According to r2SCAN+rVV10 shifted to the HSE06 gap, SbOF3 (Imma) has a n(0) of 1.62, a high-frequency relative permittivity of 2.61, a refractive index at a wavelength of 589 nm of 1.63, a long-wavelength birefringence of 0.091, a birefringence (λ = 589 nm) of 0.093 and a V_d of 50.
At the BEEF-vdW level, the (110) surface of TiMn2Sb (Fm-3m) (6.4 Å film) (remark: doubtful) shows a work function φ of 4.38 eV.